First-principles data

* W$_2$NbVC$_2$ in #6, constrained to the TaNbW$_2$C$_2$ lattice: r²SCAN ρ(300 K) 17 μΩ·cm
* Sr2LuRuO6 in P21/c, at 300 K: r²SCAN median phonon mean free path for heat conduction 23 nm, κ-weighted median phonon speed 2.8 km/s, median heat-carrier lifetime 8.5 ps